First-principles data

According to PBEsol, KNaLiVTe4 (space group I-4) has a hole effective mass mh* harmonically averaged over directions of 0.716 m_e, a c11 of 33.06 GPa, a c12 of 18.16 GPa, a c13 of 11.62 GPa and a c33 of 18.04 GPa.
At the rev-vdW-DF2 level, CaAu2GeS2Se2 (space group C2) (biaxially strained by +2.4% in the (100) plane, cell otherwise fixed) shows a hole effective mass mh* harmonically averaged over directions of 0.676 m_e, an energy relative to the unstrained structure of 5.421 meV/atom and an avg. in-plane stress (+ = tension) of 1.514 GPa.
At the MVS level, Ca2Ta2O7 (space group Fd-3m) (+1% uniaxial strain along [110], other dimensions held) shows a hole effective mass mh* harmonically averaged over directions of 1.727 m_e.
According to MGGAC, KLi2LaP2 (space group P-3m1) has a hole effective mass mh* harmonically averaged over directions of 0.526 m_e.
According to PBEsol, Ca2ZnO2I2 (space group C2/m) has a hole effective mass mh* harmonically averaged over directions of 0.647 m_e and a median of the energy distribution of optical transitions of 6.351 eV.
At the LDA level, Li4NBr (space group R-3m) (remark: doubtful) shows a hole effective mass mh* harmonically averaged over directions of 0.932 m_e.
According to r2SCAN+rVV10, Al2Se5 (space group C2/m) (at 3 GPa) has a hole effective mass mh* harmonically averaged over directions of 0.775 m_e.
At the TASK level, Hf4SnS9Se (space group P3m1) (at 8 GPa) shows a hole effective mass mh* harmonically averaged over directions of 0.395 m_e.
At the PBEsol level, Cs2HgS2 (space group C2/m) shows a hole effective mass mh* harmonically averaged over directions of 1.011 m_e.
Measurements on unstrained GaAs (F-43m) find a hole mass of 0.45 m_e (300 K). According to MS2, wurtzite GaAs (space group P63mc) ((11-20) in-plane biaxial strain of -3%) has a hole effective mass mh* harmonically averaged over directions of 0.166 m_e.
According to TASK, Sr2Ca4P3At3 (space group C2/m) has a hole effective mass mh* harmonically averaged over directions of 0.866 m_e.
At the PBEsol level, Pb6STe5 (space group P-3m1) shows a hole effective mass mh* harmonically averaged over directions of 0.110 m_e, a shear modulus (VRH average) of 27.50 GPa, a VRH Young's modulus of 69.00 GPa, a c11 of 82.15 GPa and a c12 of 22.66 GPa.
At the PBEsol level, Ca2AuN (space group R3m) shows a hole effective mass mh* harmonically averaged over directions of 2.810 m_e.
According to PBEsol, Sr3SeTeS (space group C2/m) (remark: doubtful: it relaxed to a cell whose proportions differ from the given one's by over 8%) has a hole effective mass mh* harmonically averaged over directions of 0.392 m_e and a ΔE_mix vs. P-3m1 Sr3SeTe2 and P-3m1 Sr3SeS2 of 37.66 meV/atom.
According to r2SCAN, SbGaCl6 (space group R-3) has a hole effective mass mh* harmonically averaged over directions of 1.509 m_e.
According to r2SCAN+D3(BJ), C15H26O3S (space group P1) (at 0.5 GPa) (remark: doubtful: the cell isn't fully relaxed) has a hole effective mass mh* harmonically averaged over directions of 4.434 m_e.